{"formula": "Ni2Pt3Au", "sg": "P4/mmm", "xc": "DFT-r2SCAN", "imaginary part of the dielectric constant due to interband transitions at 3 eV": 11, "imaginary part of the dielectric constant due to interband transitions at 5 eV": 5.0}
{"formula": "Ag2IrO4", "sg": "C2/m", "xc": "DFT-r2SCAN", "elastic constant C11 [GPa]": 171, "elastic constant C12 [GPa]": 80.5, "elastic constant C13 [GPa]": 103, "elastic constant C22 [GPa]": 230, "elastic constant C23 [GPa]": 92.4, "elastic constant C33 [GPa]": 195}
{"formula": "ZnSeO3", "sg": "P2_1/c", "xc": "DFT-r2SCAN", "modulus of elasticity in shear [GPa]": 22.5, "E-modulus [GPa]": 58.6, "Poisson ratio": 0.30, "ρ_calc [g cm⁻³]": 4.48, "modulus of hydrostatic compression [GPa]": 45.5, "universal anisotropic index": 1.8, "experiment": "ZnSeO3 (α): density 3.94 g/cm³"}
{"formula": "Cu8Rh", "sg": "I4/mmm", "xc": "DFT-PBEsol", "remark": "without LO-TO splitting", "highest phonon wavenumber at q = 0 (without LO–TO splitting) [1/cm]": 244}
{"formula": "P-6m2 WN(10-12) on I41/a BaWO4(001)", "xc": "r²SCAN+rVV10 with HSE06 band edges", "remark": "this method failed a lab check: a barrier's change between two metals on one substrate", "n-type barrier height [eV]": 1.71, "p-type barrier height [eV]": 4.50}
{"formula": "PdSc", "sg": "Pm-3m", "xc": "DFT-r2SCAN", "vib. free energy (50 K) [meV atom⁻¹]": 24, "vib. free energy (100 K) [meV atom⁻¹]": 18, "vib. free energy (200 K) [meV atom⁻¹]": -7, "vib. free energy (298 K) [meV atom⁻¹]": -44, "vib. free energy (600 K) [meV atom⁻¹]": -199, "vib. free energy (1000 K) [meV atom⁻¹]": -464}
{"formula": "Zn4Ba3Ge4", "sg": "Immm", "xc": "DFT-r2SCAN", "remark": "metallic, and in good metals electrons carry most of the heat", "K/G": 1.42, "speed of longitudinal sound waves [km s⁻¹]": 4.08, "shear sound velocity [km s⁻¹]": 2.46, "mean sound velocity vm [km s⁻¹]": 2.72, "Debye characteristic temperature [K]": 278, "minimal lattice thermal conductivity (k_min) [W m-1 K-1]": 0.59}
{"formula": "BaAs", "sg": "C2/m", "xc": "r²SCAN+rVV10 shifted to the HSE06 gap", "computed absorption onset energy minus bandgap [eV]": 0.37, "photon energy at which the direct absorption coefficient reaches 10 μm⁻¹ [eV]": 1.51, "direct-transition absorption coefficient α(589 nm) [per μm]": 15, "ideal solar conversion efficiency of a 0.5 micron thick PV cell without phonon-assisted absorption [%]": 9.8}
{"formula": "OsBi2SrO8", "sg": "Cmmm", "xc": "DFT-r2SCAN", "energy spacing of the two uppermost valence bands [eV]": 0.54}
{"formula": "TiNiCa3O6", "sg": "R-3c", "xc": "r²SCAN+U", "modulus of elasticity in shear [GPa]": 70.3, "E-modulus [GPa]": 177, "Poisson ratio": 0.26, "ρ_calc [g cm⁻³]": 4.08, "modulus of hydrostatic compression [GPa]": 121, "universal anisotropic index": 0.40}
{"formula": "InSe", "sg": "R-3m", "xc": "PBEsol+D3", "softest optical mode frequency at q = 0 (negative if unstable) [1/cm]": 40.72}
{"formula": "W3ReO12", "sg": "Cm", "xc": "rSCAN", "average DOS within approximately ±0.4 eV of the Fermi level [states/eV per atom]": 0.121}